Calculated properties

Within MACE-MPA-0 (machine-learned potential), FePtCu₂ in #99 is found to have a cell volume of 52.62 Å³ and a number of atoms in the cell of 4.
rhombohedral perovskite KNbO₃ was studied in BLYP, where its volume of the conventional unit cell (hexagonal axes) equals 208.4 Å³ and its number of atoms in the cell equals 15.
Ga2TeSe in P-6m2 was studied in r2SCAN+D3(BJ), where its cell volume equals 219.0 Å³ and its number of formula units Z equals 2.
Within r2SCAN+rVV10, SbPSe3 in R3m is found to have a cell volume (hexagonal axes, 15 atoms) of 359.2 Å³ and a volume per atom of 23.95 Å³.